Q: What does PBEsol+DMFT give for RuIrCo (#25)?
A: The γ_el is 14.793 mJ/(mol K²).

Task: estimate the r2SCAN result for MgRh6Cu (#12).
Answer: E above hull 47 meV per atom, E_coh per atom 4.88 eV atom⁻¹, D(E_F) 0.88 per eV per atom, Sommerfeld parameter γ from the bare DOS at E_F 16.64 mJ/(mol K²) and density ρ 10.7 g cm⁻³

Task: estimate the PBEsol+DMFT result for Hf5TiCuTe2 (#38).
Answer: γ_el 10.557 mJ/(mol K²)

Q: What does r2SCAN give for SrCa2Au (Pnma)?
A: The E_coh per atom is 2.82 eV atom⁻¹, the D(E_F) is 0.77 per eV per atom, the Sommerfeld parameter γ from the bare DOS at E_F is 7.28 mJ/(mol K²), the density ρ is 4.30 g cm⁻³ and the E_form (SOC) is -0.478 eV atom⁻¹.

Q: What does PBEsol+DMFT give for HfVNi4 (Pmmn)?
A: The γ_el is 9.744 mJ/(mol K²).

Task: estimate the r2SCAN result for Cu3Sb co-doped with Pt (4 of 18 Cu sites) and Bi (1 of 6 Sb sites) (remark: it fails the test of stability).
Answer: reaction volume change ΔV/V_0 (elements → compound) -10.2 %, formation energy (E_form) -0.0202 eV/atom and decomposition energy (compound minus competing phases) 0.19 eV/atom

Task: estimate the r2SCAN result for Ba2AuGa4Ge3 (#115).
Answer: E above hull 69 meV per atom, E_coh per atom 3.52 eV atom⁻¹, D(E_F) 0.35 per eV per atom, Sommerfeld parameter γ from the bare DOS at E_F 8.4 mJ/(mol K²), density ρ 7.02 g cm⁻³ and E_form (SOC) -0.471 eV atom⁻¹

Task: estimate the r2SCAN result for SrAuAl (#198).
Answer: E above hull 0.0 meV per atom, E_coh per atom 3.62 eV atom⁻¹, D(E_F) 0.25 per eV per atom, Sommerfeld parameter γ from the bare DOS at E_F 1.74 mJ/(mol K²), density ρ 6.50 g cm⁻³ and E_form (SOC) -0.708 eV atom⁻¹

Q: What does r2SCAN give for AuSn4 with Pt on 1 of 4 Au sites and Sb on 2 of 16 Sn sites?
A: The reaction volume change ΔV/V_0 (elements → compound) is -1.99 %, the formation energy (E_form) is -0.111 eV/atom and the decomposition energy (compound minus competing phases) is 0.055 eV/atom.

Task: estimate the r2SCAN result for CaIrSi (#62).
Answer: E above hull 61 meV per atom, E_coh per atom 5.47 eV atom⁻¹, D(E_F) 0.42 per eV per atom, Sommerfeld parameter γ from the bare DOS at E_F 2.97 mJ/(mol K²), density ρ 8.10 g cm⁻³ and E_form (SOC) -0.837 eV atom⁻¹

Task: estimate the r2SCAN result for Ca3Mg2In (#123).
Answer: E above hull 45 meV per atom, E_coh per atom 2.27 eV atom⁻¹, D(E_F) 0.59 per eV per atom, Sommerfeld parameter γ from the bare DOS at E_F 8.34 mJ/(mol K²) and density ρ 2.60 g cm⁻³

Task: estimate the r2SCAN result for ZrPtSi2 (Cmcm).
Answer: E above hull 42 meV per atom, E_coh per atom 6.06 eV atom⁻¹, D(E_F) 0.16 per eV per atom, Sommerfeld parameter γ from the bare DOS at E_F 1.48 mJ/(mol K²), density ρ 8.66 g cm⁻³ and E_form (SOC) -0.882 eV atom⁻¹

Q: What does r2SCAN give for V2Fe3Zn2 (#65)?
A: The E above hull is 149 meV per atom, the E_coh per atom is 3.72 eV atom⁻¹, the D(E_F) is 0.52 per eV per atom, the Sommerfeld parameter γ from the bare DOS at E_F is 8.54 mJ/(mol K²) and the density ρ is 7.18 g cm⁻³.

Q: What does r2SCAN give for La6Mg2CoNi (#87)?
A: The E above hull is 80 meV per atom, the E_coh per atom is 3.70 eV atom⁻¹, the D(E_F) is 1.25 per eV per atom, the Sommerfeld parameter γ from the bare DOS at E_F is 29.5 mJ/(mol K²) and the density ρ is 5.15 g cm⁻³.

Q: What does r2SCAN give for SrPtAs (#194)?
A: The phonon entropy S_ph(50 K) is 23.1 J/(mol K), the phonon entropy S_ph(100 K) is 57.0 J/(mol K), the phonon entropy S_ph(200 K) is 102.3 J/(mol K), the phonon entropy S_ph(298 K) is 130.8 J/(mol K), the phonon entropy S_ph(600 K) is 182.4 J/(mol K) and the phonon entropy S_ph(1000 K) is 220.5 J/(mol K).

Q: What does PBEsol+DMFT give for ZrCo2Zn (Fm-3m)?
A: The γ_el is 3.212 mJ/(mol K²).

Task: estimate the r2SCAN result for Ca2PdPt4Sb3 (#115).
Answer: E above hull 93 meV per atom, E_coh per atom 4.60 eV atom⁻¹, D(E_F) 0.47 per eV per atom, Sommerfeld parameter γ from the bare DOS at E_F 11.1 mJ/(mol K²), density ρ 10.33 g cm⁻³ and E_form (SOC) -0.709 eV atom⁻¹

Task: estimate the PET-OMat, harmonic, at constant volume, on a structure that the potential relaxed and DFT didn't result for Ca7B2 (#123).
Answer: harmonic heat capacity at 298 K by a learned potential 194.4 J/(mol K)

Q: What does r2SCAN give for La8RuZn2 (C2/m)?
A: The E above hull is 60 meV per atom, the E_coh per atom is 3.88 eV atom⁻¹, the D(E_F) is 1.10 per eV per atom, the Sommerfeld parameter γ from the bare DOS at E_F is 28.6 mJ/(mol K²) and the density ρ is 6.55 g cm⁻³.

Task: estimate the PBEsol+DMFT result for ScFe6Ge4(0001) (#166) (6.5-Å-thick slab) (remark: not the ground state).
Answer: γ_el 331.4 mJ/(mol K²)

Task: estimate the PBEsol+DMFT result for RuRh2Pd (#123).
Answer: γ_el 12.520 mJ/(mol K²)

Q: What does r2SCAN give for Y6Cu2S (#14)?
A: The E above hull is 31 meV per atom, the E_coh per atom is 4.53 eV atom⁻¹, the D(E_F) is 0.82 per eV per atom, the Sommerfeld parameter γ from the bare DOS at E_F is 17.46 mJ/(mol K²) and the density ρ is 4.89 g cm⁻³.

Q: What does PBEsol+DMFT give for NbAl6 (#12)?
A: The γ_el is 8.015 mJ/(mol K²).

Task: estimate the r2SCAN+rVV10 result for amorphous B53Si47 oxynitride with 45% N (remark: a learned potential made the glass).
Answer: phonon entropy S_ph (T = 300 K) 1.35 k_B per atom and vibrational zero-point energy 122 meV per atom